Computed values

monoclinic ZrO2 [P21/c], Ca on Zr's site next to a vacancy of O by r²SCAN -> metastable (+/0) defect level above the top of the valence band -0.03 eV